At the r2SCAN level, LaCrSe3 (Pnma) shows an isochoric heat capacity (50 K) of 40.5 J/(mol K), an isochoric heat capacity (100 K) of 85.5 J/(mol K), an isochoric heat capacity (200 K) of 112.0 J/(mol K), an isochoric heat capacity (298 K) of 119.0 J/(mol K), an isochoric heat capacity (600 K) of 123.0 J/(mol K) and an isochoric heat capacity (1000 K) of 124.0 J/(mol K).